First-principles data

compound & space group & theory & E$_{f}$ [eV/atom] \\
\hline
V$_{9}$Cu & Cmmm & r2SCAN & 0.01 \\